Formula; Symmetry; Case; Method; Result
sodium yttrium neptunium selenide (Na3Y3NpSe8); R-3m, no. 166; -; r²SCAN+rVV10; magnetic moment 0.00 μB per atom
sodium zirconium selenide (Na2ZrSe3); C2/m, no. 12; -; r²SCAN; "electron Frohlich coupling 1.87; electron polaron binding 56 meV; electron polaron mass 1.0 m_e; hole Frohlich coupling 1.82; hole polaron binding 54 meV; hole polaron mass 0.85 m_e"
KNaPrNbO5(001) surface; P4/nmm, no. 129; -; r²SCAN; surface energy 0.63 J/m²
Ti5Cu3Pt2; P3m1; -; HSE06; density of states within about 0.2 eV of the Fermi level 0.518 states/eV per atom
Na2Tl(CO3)(PO4); P2_1/m, no. 11; -; r²SCAN; "electron mass (along b) 0.53 m_e; electron mass (at 5° from the normal to the bc plane) 0.75 m_e; electron mass (at 5° from c) 1.4 m_e"
RbAgAuBr6; P1; -; r²SCAN+rVV10; "mean Bader charge (Rb) 0.86 e; mean Bader charge (Ag) 0.62 e; mean Bader charge (Au) 0.55 e; mean Bader charge (Br) -0.34 e"
Sr-Cu-Zn-Ga compound SrCu2ZnGa; Imm2, no. 44; -; r²SCAN; resistivity times mean free path along worst axis 22.9 ×10⁻¹⁶ Ω m²
Ca2V2O7; P-1; -; r²SCAN; "strongest Raman line 945 cm-1; strongest Raman line percent of area 17; strongest Raman line efficiency 190 ×10⁻⁹ per cm per sr; total Raman efficiency 1100 ×10⁻⁹ per cm per sr; mean electronic permittivity 3.78"
Ta-Mn-Ir-Al compound TaMnIrAl; F-43m, no. 216; 300 K; r²SCAN; "cubic forces at classical thermal displacements percent of harmonic 10; four phonon percent of heat carrying phonons scattering 3; tunnelling percent of conductivity 0.00"
Zr4In2CO; P-3m1, no. 164; -; r²SCAN; "wavelength (dip in reflectance) 610 nm; reflectance (dip in reflectance) 50 %"
AlTaS4; P2/m; -; r²SCAN+rVV10; volume 20.4 Å³ per atom
HgPbSeTe; R3m, no. 160; -; LDA; formation energy -0.12 eV per atom
CaLa3Rh; Pm-3m; -; r²SCAN; "colour CIELAB (L*) 78; colour CIELAB (a*) 1; colour CIELAB (b*) 2; colour CIELAB (C*) 2"
Ta-Rh-Pd compound Ta5Rh4Pd; P4/mmm, no. 123; -; PBEsol; lowest optical phonon at the zone centre (negative if imaginary) 46.97 cm⁻¹
La-Co compound La2Co3; Cmce, no. 64; -; r²SCAN; "field gradient Vzz (La) -13.0 ×10²¹ V/m²; field gradient's asymmetry (La) 0.75; quadrupole coupling size (La) 64.8 MHz; highest NQR line (La) 13.1 MHz"
ScNi2(111)/LaCu2(0001); -; -; r²SCAN+rVV10; "work of separation 3.26 J/m²; shortest distance across 2.37 Å; contact potential 0.394 eV"
radium osmium oxide (Ra3OsO7); P4/mbm, no. 127; -; r²SCAN; distance to the next valence band 0.00 eV
BiInTeSe; R3m, no. 160; -; HSE06+D3; "density 7.70 g/cm³; energy above competing phases 81 meV/atom"
platinum zinc silicide (Pt6Zn5Si); Immm, no. 71; -; r²SCAN; resistivity times mean free path along worst axis 20.9 ×10⁻¹⁶ Ω m²
Fe-Co-Pt compound Fe4Co3Pt; R-3m, no. 166; -; r²SCAN; "density 10.13 g/cm³; energy above competing phases 55 meV/atom; cohesive energy 5.01 eV/atom; states at Fermi level 0.80 per eV per atom"
actinium gallium tin oxide (Ac3Ga5SnO14); P321, no. 150; -; r²SCAN shifted to the HSE06 gap; "onset of direct absorption at 1 per μm 4.98 eV; calculated onset above band gap 0.12 eV; onset of direct absorption at 10 per μm 5.73 eV; direct absorption at 589 nm 0.00 per μm; efficiency of an ideal solar cell 0.5 μm thick by direct absorption 0.0 %"
Hf-Cr-Mn compound Hf2Cr3Mn; R-3m, no. 166; ε_[11-20] = +3.6%, uniaxial; PBEsol; lowest optical phonon at the zone centre (negative if imaginary) 151.1 cm⁻¹
lithium copper oxide (Li7Cu6O12); P-1, no. 2; -; r²SCAN; formation energy -1.29 eV per atom
Cd3Zn3S2Te4; Pm, no. 6; -; r²SCAN; electron effective mass 0.13 electron masses